When GaMg9Sn2 in P4/mmm is calculated with r2SCAN, the elastic modulus c11 is 90.3 GPa, the elastic modulus c12 is 27.0 GPa, the elastic modulus c13 is 25.1 GPa, the elastic modulus c33 is 89.2 GPa, the elastic modulus c44 is 24.2 GPa and the elastic modulus c66 is 26.1 GPa.

When Bi2Cu2O2SSe in P4mm is calculated with r2SCAN, the largest linear electro-optic coefficient is 4.65 pm/V, the maximum electro-optic figure of merit n³r is 163 pm/V and the highest n³r normalized by the relative permittivity in the field direction is 4.34 pm/V.

We ran r2SCAN+rVV10 on Rb2PdIBr3 in Amm2 and found that its electron effective mass along [001] is 0.48 m₀, its me* along b is 0.61 m₀ and its a-axis electron effective mass is 7.3 m₀.

When CuScAs2O7 in C2 is calculated with HSE06, the calculated energy band gap is 2.1 eV.

We ran r2SCAN+rVV10 on AlClO in Pca2_1 and found that its elastic modulus c44 is 10.3 GPa, its elastic modulus c55 is 45.4 GPa and its elastic modulus c66 is 6.0 GPa.

We ran r2SCAN+rVV10 on P6_3/mmc Na3Sb(0001) deposited on R-3c Al2O3(01-12), lattice match 2 and found that its work of separation per unit area is 0.770 J m-2, its shortest distance across the interface is 2.18 Å and its interfacial dipole shift is -1.16 eV.

We ran r2SCAN on the (001) surface plane of In2NiY in Cmcm (In-terminated, with YNi beneath) and found that its Δz of surface In (positive away from the slab center) is -0.04 Å.

We ran r2SCAN+rVV10 on the (111) surface of rock-salt LaSb in Fm-3m (ending in half a plane of Sb over La) and found that its directionally averaged tensile surface stress is -0.4 N/m.

When Al4NiSn in P4/mmm is calculated with PBEsol, the mean atomic volume is 18 Å³ per atom.

When As2CsPZn4 in P4/mmm is calculated with r2SCAN, the energy above the convex hull is 0.0 meV/atom, the cohesive energy is 2.38 eV atom⁻¹ and the D_calc is 5.29 g/cc.

We ran r2SCAN+U on CrO6SbZr in P4_2nm and found that its electric field gradient Vzz at Cr is 0.93 ×10²¹ V/m², its EFG asymmetry parameter η at the Cr site is 0.26, its magnitude of e²qQ/h at the Cr site is 3.37 MHz, its highest NQR transition frequency for Cr is 1.70 MHz, its electric field gradient Vzz at Zr is 7.27 ×10²¹ V/m² and its EFG asymmetry parameter η at the Zr site is 0.49.

When CaGaSi in P-6m2 is calculated with r2SCAN, the partial DOS of Ca 3d states at EF per eV and Ca atom is 0.39, the partial DOS of Ga 4s states at EF per eV and Ga atom is 0.031, the partial DOS of Ga 4p states at EF per eV and Ga atom is 0.22 and the partial DOS of Si 3p states at EF per eV and Si atom is 0.15.